Simulation summary

tetragonal AuFr$_2$O$_2$ [I4/mmm] | r2SCAN+rVV10 | magnetization: 0.083 T | spin polarization of the density of states at the Fermi level: -100 %
tetragonal IrCsO$_4$ [I4$_1$/a] | r2SCAN shifted to the HSE06 gap | theoretical onset–gap separation (E$_{onset}$ − E$_{gap}$): 0.06 eV | absorption threshold for vertical transitions at α = 10 μm⁻¹: 2.46 eV | coefficient of direct absorption for 589 nm light: 0.00 per μm | ideal PCE at 0.5 μm absorber thickness (direct transitions only): 7.3 %
monoclinic RhBiBr$_6$ [C2] | r2SCAN+rVV10 | EFG tensor eigenvalue V$_{zz}$ for Bi: 9.99 ×10²¹ V/m² | asymmetry parameter of the electric field gradient at Bi: 0.24 | magnitude of the Bi quadrupole coupling constant: 102 MHz | Bi NQR frequency ν$_{NQR}$ (highest line): 16.9 MHz | EFG tensor eigenvalue V$_{zz}$ for Rh: 1.18 ×10²¹ V/m² | asymmetry parameter of the electric field gradient at Rh: 0.90
tetragonal Sn$_2$La$_2$Sr [P4/mbm] | r2SCAN | σ$_{abs}$/V for a small spherical nanoparticle in water at λ = 400–700 nm: 16 μm²/μm³ | σ$_{abs}$/V for a small spherical nanoparticle in water at λ = 700–1350 nm: 4.7 μm²/μm³
monoclinic TiNpSr$_2$O$_6$ [C2/m] | r2SCAN+U | E$_{hull}$: 54 meV per atom | theoretical density: 6.62 g cm⁻³
Ba3SrPd8 [R3m] | r2SCAN | ρλ along the worst axis: 48.0 ×10⁻¹⁶ Ω m²
orthorhombic Mg$_2$BaO$_3$ [Immm], electrons in the conduction band | HSE06 + SOC | Seebeck coefficient α for a doping density of 1e+18/cm³ at 900 K: -587 μV K⁻¹ | Seebeck coefficient α for a doping density of 1e+19/cm³ at 900 K: -391 μV K⁻¹ | Seebeck coefficient α for a doping density of 1e+20/cm³ at 900 K: -208 μV K⁻¹ | Seebeck coefficient α for a doping density of 1e+21/cm³ at 900 K: -76 μV K⁻¹
rhombohedral CaCuTiP$_3$O$_{12}$ [R3c] | r2SCAN | per-atom electron population of the occupied O(2p) states: 5.0 | occupied O 2p band center relative to the valence band maximum: -3.08 eV
tetragonal GaIn$_4$Mg$_3$ [I4/mmm] | r2SCAN | ħω_p: 7.49 eV | square root of the mean-square Fermi velocity: 11.6 ×10⁵ m/s | resistivity–mean free path product (ρλ): 10.8 ×10⁻¹⁶ Ω m² | ħω_p,min: 6.08 eV | ħω_p (max): 8.10 eV | ρλ product along the best axis: 9.45 ×10⁻¹⁶ Ω m²
monoclinic C$_5$H$_9$N$_2$O$_4$P [P2$_1$] | r2SCAN+rVV10 | average Bader volume of C: 10.7 Å³ | average Bader volume of H: 3.8 Å³ | average Bader volume of P: 2.9 Å³ | average Bader volume of O: 17.9 Å³ | average Bader volume of N: 15.9 Å³
rhombohedral In$_3$Pd$_3$Mg [R-3m], Ag$_{\mathrm{In}}$ center, 1/12 substitution | HSE06 (remark: doubtful: it includes the strain energy of another functional's geometry) | energy of substitution: 0.48 eV
tetragonal ordered Mo$_{0.5}$W$_{0.5}$Si$_2$ [P4/nmm], (001) biaxial strain, ε = -1% | SevenNet-l3i5 (machine-learned potential) | elastic strain energy: 4.043 meV per atom | mean in-plane stress σ$_∥$ (positive = tensile): -4.844 GPa
KCdCrBr6 [P312] | PBEsol | theoretical density: 3.928 g cm⁻³ | average distance from each atom to its closest neighbor: 2.609 Å | lattice parameter a: 6.828 Å | lattice constant c: 7.151 Å | average nearest-neighbor distance at the 6-coordinate K site: 3.279 Å
triclinic PuK$_2$Cl$_4$F$_2$ [P-1] | r2SCAN+U | per-atom electron population of the occupied Cl(3p) states: 5.5 | occupied Cl 3p band center relative to the valence band maximum: -1.33 eV | per-atom electron population of the occupied F(2p) states: 5.5 | occupied F 2p band center relative to the valence band maximum: -3.39 eV
B2 ZnLu | r2SCAN (remark: metallic, and in good metals electrons carry most of the heat) | electronic contribution to the thermal conductivity at 300 K (Wiedemann–Franz law): 37 W/m·K | bulk-to-shear modulus ratio: 1.67 | longitudinal sound velocity: 3.75 km s⁻¹ | sound velocity v$_T$ (shear mode): 2.16 km s⁻¹ | average acoustic velocity: 2.40 km s⁻¹ | T$_D$: 261 K | minimum lattice thermal conductivity: 0.60 W/m·K
TlBiHg2Br8 [P-1] | r2SCAN+rVV10 | E$_{hull}$: 54 meV per atom | energy of cohesion: 2.18 eV atom⁻¹ | theoretical density: 5.96 g cm⁻³ | heat of formation with spin-orbit effects included: -0.612 eV atom⁻¹
tetragonal CuPd$_5$Mn$_2$ [I4/mmm] | r2SCAN (remark: metallic, and in good metals electrons carry most of the heat) | bulk-to-shear modulus ratio: 2.63 | longitudinal sound velocity: 4.89 km s⁻¹ | sound velocity v$_T$ (shear mode): 2.46 km s⁻¹ | average acoustic velocity: 2.76 km s⁻¹ | T$_D$: 337 K | minimum lattice thermal conductivity: 0.92 W/m·K
orthorhombic Fe$_4$Zr$_2$ScGe$_4$ [Immm] | r2SCAN | magnitude of the Zr quadrupole coupling constant: 22.8 MHz | Zr NQR frequency ν$_{NQR}$ (highest line): 6.81 MHz | EFG tensor eigenvalue V$_{zz}$ for Fe: -4.27 ×10²¹ V/m² | asymmetry parameter of the electric field gradient at Fe: 0.06
monoclinic Np$_2$HgRb$_2$Se$_6$ [C2/m] | HSE06 | theoretical min. direct gap: 1.99 eV
Mn$_4$Si$_2$Tb [P4$_2$/mnm, #136], (310) face | r2SCAN | E$_{vac}$ − E$_F$: 4.20 eV
Ti5MoSn2 [I4/mmm] | r2SCAN | stiffness coefficient c$_{11}$: 204 GPa | stiffness coefficient c$_{12}$: 80.0 GPa | stiffness coefficient c$_{13}$: 96.2 GPa | stiffness coefficient c$_{33}$: 219 GPa | stiffness coefficient c$_{44}$: 67.9 GPa | stiffness coefficient c$_{66}$: 28.9 GPa
PaTiO4 [P2/c] | r2SCAN | conduction-band effective mass: 2.90 m₀
Sc3Pd2Si4 [C2/m] | r2SCAN | stiffness coefficient c$_{44}$: 67.1 GPa | stiffness coefficient c$_{55}$: 58.0 GPa | stiffness coefficient c$_{66}$: 90.2 GPa | stiffness coefficient c$_{15}$: -22.1 GPa | stiffness coefficient c$_{25}$: 4.2 GPa | stiffness coefficient c$_{35}$: -23.4 GPa
Ta3NbMo2 [P4/mmm] | r2SCAN | electronic density of states N(E$_F$) with SO coupling: 0.93 per eV per atom